Simulation summary

Rb2S3 (space group Cmc21), light: sun, lifetime: 1, gap: HSE06, bands: semilocal, shift: 0.31; a photovoltaic cell's simulation (drift-diffusion from r2SCAN+rVV10 and HSE06, with an input set by hand) (remark: with an input set by hand); PCE under solar illumination: 2.87 %; Voc (solar illumination): 1.82 V; short-circuit current per unit incident power under solar illumination: 23 mA/W; fill factor (FF) under sunlight: 70 %